[PBEsol+DMFT] VRh intermetallic [Pm-3m, No. 221]: coefficient of the T-linear term in the electronic heat capacity = 27.96 mJ/(mol K²)
[DFT (r2SCAN)] barium iridium niobium oxide Ba4Ir3NbO12 [R-3m, No. 166]: C_V at 50 K = 92 J/(mol K), C_V at 100 K = 198 J/(mol K), C_V at 200 K = 332 J/(mol K), C_V at 298 K = 400 J/(mol K), C_V at 600 K = 468 J/(mol K), C_V at 1000 K = 488 J/(mol K)